DFT results

crystal	space group	method	remark	magnetic moment [μB/formula unit]
La2NiGa3	P6/mmm	r²SCAN	-	0.00
InCo2Ta	Fm-3m	r2SCAN+rVV10	-	2.00
PuIn2NaI6	R3	r2SCAN+rVV10	-	5.0
Sb2TeSe2	C2/m	r²SCAN	-	0.00
CuSiSO2	Pmc2_1	rMS-RPBEl	doubtful: the k-mesh, or the interpolation on it, may be too coarse	0.4
CrCsF3	I4/mcm	r2SCAN+rVV10	-	0.00
pyrite-type NiS2	Pa-3	BLYP	in its own antiferromagnetic order	0.00
Ni5Co6Ir	Cmmm	r²SCAN	-	15.70